DFT results

K2PuAs2O6 (space group C2/m, No. 12) by r2SCAN meta-GGA -> electron mass (at 6° from the normal to the bc plane) 3.1 m_e, electron mass (along b) 8.1 m_e, electron mass (at 6° from c) 40 m_e
Zn3SeS2 (space group Cc, No. 9) by DFT (PBEsol) -> energy of formation -0.77 eV per atom
ZnO, Sn substituting for Zn by HSE06 hybrid DFT (remark: shallow levels aren't counted) -> highest stable charge 2 e, lowest stable charge 1 e
Ag2ZnO4 (space group I41/a, No. 88) by r2SCAN meta-GGA -> computed least direct gap 1.11 eV